| Crystal | Space group | Theory | Unscreened Drude ħω_p [eV] | Minimum Drude plasma frequency over polarization directions [eV] | −ε′/ε″ (633 nm) | Solar energy absorption of an opaque layer [%] | Visible transmittance T_vis at a film thickness of 10 nm [%] | Spectral width of the hyperbolic regime [eV] |
|---|---|---|---|---|---|---|---|---|
| Pd2Pt6Zn | P42/mnm | r²SCAN | 4.89 | 4.64 | 1.0 | 23 | 21 | 0.00 |